DFT results

## YSi(010) [Cmcm]/Mo2GaC(10-10) [P6_3/mmc]
r2SCAN+rVV10 results
work of separation: 1.61 J/m²
shortest distance across: 2.46 Å
contact potential: -1.84 eV

## NaCuTiS3 (Pnma), electrons
r2SCAN+SOC results
remark: The undoped crystal's own electrons and holes change the coefficient by 10 μV/K or more up to 10¹⁸ per cm³ at 300 K, up to 10²⁰ at 600 K and up to 10²⁰ at 900 K, and the second set's often at heavier doping and lower temperature too. Those values, of which some even have their sign reversed, hang on the gap, and on giving electrons and holes the same relaxation time. r2SCAN usually makes a gap too narrow. HSE06 gives these bands a gap of 0.96 eV
highest power factor over relaxation time (300 K): 12 ×10¹⁰ W/(m K² s)
highest power factor over relaxation time (600 K): 19 ×10¹⁰ W/(m K² s)
highest power factor over relaxation time (900 K): 24 ×10¹⁰ W/(m K² s)

## In0.5625Al0.4375As0.875Sb0.125/In0.5625Al0.4375As0.5625P0.4375 on InP(001)
HSE06+SOC results
electron barrier from the first layer into the second: 0.219 eV
hole barrier from the first layer into the second: 0.357 eV
calculated first layer's gap: 1.039 eV
calculated second layer's gap: 1.614 eV

## Fe2Pt2PdNi (P4mm)
PET-OMat-S (machine-learned potential) results
shear modulus (Hill average): 117.7 GPa
Young's modulus (Hill average): 292.6 GPa
elastic constant C11: 398.2 GPa
elastic constant C12: 66.90 GPa
elastic constant C13: 131.7 GPa
elastic constant C33: 260.1 GPa

## Cu3P4S3Br3 (Pnma, No. 62)
r2SCAN shifted to the HSE06 gap results
refractive index at 589 nm (along a): 2.56
refractive index at 589 nm (along b): 2.51
refractive index at 589 nm (along c): 2.34

## Pb5Se4Te (P-6m2)
GFN1-xTB (tight binding) results
volume: 33.7 Å³/atom

## Hf2BeB (Amm2)
PBEsol results
magnetic moment: 0.00 μB/atom

## CdAg2GeTe4(001) (I-4, No. 82)
r2SCAN+rVV10 results
remark: may be polar
surface energy: 0.50 J/m2